mBEEF run on Cl6 K1 Li1 Pd1 (P312) finished: cell volume = 240.8 Å³, number of formula units Z = 1
r2SCAN+rVV10 run on CSe (Pnma) finished: cell volume = 213.2 Å³, number of atoms in the cell = 8
r2SCAN+rVV10 run on Ga4S3 (Pnnm) finished: cell volume (Z = 4) = 574.0 Å³
r2SCAN+D3(BJ) run on Ge1 I1 La1 (P-3m1) finished: cell volume (Z = 2) = 194.9 Å³, volume per atom = 32.48 Å³
HSE06 run on fergusonite LuNbO4 (C2/c) finished: cell volume = 285.2 Å³, number of formula units Z = 4
r2SCAN run on YBi3Ru4O14 (R-3m) finished: cell volume (hexagonal axes) = 816.4 Å³, number of formula units Z = 3
PBEsol run on RuNiGe4 (R-3m) finished: cell volume (hexagonal axes, Z = 3) = 286.6 Å³
LDA run on S3 Se1 (P1) finished: cell volume (4 atoms) = 91.71 Å³
HSE06 run on Cr1 Mo3 W2 (Amm2) finished: cell volume (12 atoms) = 179.0 Å³
PET-OMAD-S+D3(BJ) (machine-learned potential) run on Ba8 Pd4 S1 Te3 (C2/m) finished: cell volume = 1116 Å³, number of atoms in the cell = 32
PBEsol run on Ba2 Ca4 Li1 N2 Na1 (Amm2) finished: cell volume = 648.9 Å³, number of atoms in the cell = 20
r2SCAN+rVV10 run on Mo3 Se8 Zr1 (P-3m1) finished: cell volume = 257.7 Å³, number of atoms in the cell = 12
SG4 run on Nb3 Ni4 (I4/mmm) finished: cell volume = 189.8 Å³, number of atoms in the cell = 14, volume per atom = 13.56 Å³
r2SCANh run on Ag16 Al8 Bi1 Ga7 S32 (I-4) finished: cell volume (Z = 2) = 2780 Å³
PBE run on Al2 Cu3 Li3 Sc1 (P3m1) finished: cell volume = 134.3 Å³, number of atoms in the cell = 9
HSE06 run on Sn5PbTe6 (P-31m) finished: cell volume (Z = 1) = 397.9 Å³, volume per atom = 33.16 Å³
PET-OMat-S (machine-learned potential) run on Fe1 Ni1 Pd1 Pt1 (Pmmm) finished: cell volume (4 atoms) = 54.35 Å³
r2SCAN run on Ti2Si (I4/mcm) finished: cell volume = 185.6 Å³, number of atoms in the cell = 12
PBEsol run on Cu2PtNiAl2 (P4mm) finished: cell volume = 76.02 Å³, number of formula units Z = 1
MS1 run on Sn1 V7 (I4/mmm) finished: cell volume (16 atoms) = 227.6 Å³, volume per atom = 14.23 Å³
HSE06 run on Hf5 Ta1 (P-62m) finished: cell volume = 131.6 Å³, number of formula units Z = 1
PBE+U run on Na2MgVF8 (I-4) finished: cell volume (24 atoms) = 301.7 Å³, volume per atom = 12.57 Å³
r2SCAN+rVV10 run on Li1 O2 Sb1 (Pbcn) finished: cell volume = 476.8 Å³, number of atoms in the cell = 32
PBE run on Hf1 N3 Zr2 (P2/m) finished: cell volume = 144.1 Å³, number of formula units Z = 2
r2SCAN+D4 run on szomolnokite (FeSO4·H2O) (C2/c) finished: cell volume = 358.2 Å³, number of atoms in the cell = 36, volume per atom = 9.950 Å³
r2SCAN+rVV10 run on BiCrI6 (C2) finished: cell volume = 625.9 Å³, number of formula units Z = 2
r2SCAN run on hexagonal Laves phase TaCr2 finished: cell volume (Z = 4) = 164.2 Å³
r2SCAN+rVV10 run on Ag1 B1 Se4 Tl2 (P-1) finished: cell volume (16 atoms) = 395.0 Å³
PBE run on wurtzite MnN finished: cell volume (Z = 2) = 39.86 Å³
r2SCAN run on Zr2CoNi (P-1) finished: cell volume = 129.4 Å³, number of atoms in the cell = 8
r2SCAN+U run on Ce1 O6 U2 (C2/c) finished: cell volume = 488.9 Å³, number of atoms in the cell = 36, volume per atom = 13.58 Å³
PBEsol run on Cd1 In2 Te2 (P21/m) finished: cell volume (10 atoms) = 299.0 Å³